Computed values

Ga$_{3}$Ca$_{3}$Ge$_{3}$O$_{14}$ (P321)
functional: r²SCAN
total magnetic moment per atom: 0.04 μB/atom

cobalt metastannate (CoSnO$_{3}$) (R3c), for T = 300 K
functional: r2SCAN+U
50% thermal conductivity accumulation frequency: 68 cm^-1
90% thermal conductivity accumulation frequency: 188 cm^-1

Y6PtS5 (C2/m)
functional: r²SCAN
shear elastic modulus: 52.6 GPa
E: 131 GPa
negative ratio of transverse to axial strain: 0.24
density ρ: 5.62 g cm⁻³
bulk modulus: 84.8 GPa
universal anisotropy factor A$_{U}$: 0.67

VBaF$_{6}$ (P$\bar{1}$)
functional: r2SCAN+U and HSE06
frequency of the most intense IR-active phonon: 591 cm^-1
intensity of the strongest infrared line: 824 km/mol
combined IR intensity of all vibrational modes: 2971 km/mol
maximum polar-mode LO frequency ω$_{LO}$: 716 cm^-1

BaIn2Te4 (Cccm)
functional: r2SCAN+rVV10
⟨V$_{Bader}$⟩(Ba): 29.3 Å3
⟨V$_{Bader}$⟩(In): 22.5 Å3
⟨V$_{Bader}$⟩(Te): 45.9 Å3

Cu$_{2}$SiO$_{3}$ (Imm2)
functional: r²SCAN
max. electronic part of the linear EO coefficient r: 1.86 pm/V

AuBiO$_{2}$ (Pnma)
functional: r²SCAN
E$_{f}$: -0.78 eV atom⁻¹

chalcopyrite magnesium germanium diarsenide, vacant Mg site ($\mathrm{Va_{Mg}}$), at the allowed chemical potentials that minimize its formation energy
functional: r2SCAN with HSE06 band edges
E$_{f}$(q = +2, E$_{F}$ = E$_{VBM}$): 1.97 eV
E$_{f}$(q = +1, E$_{F}$ = E$_{VBM}$): 2.14 eV
E$_{f}$(q = -1, E$_{F}$ = E$_{VBM}$): 2.70 eV
E$_{f}$(q = -2, E$_{F}$ = E$_{VBM}$): 3.08 eV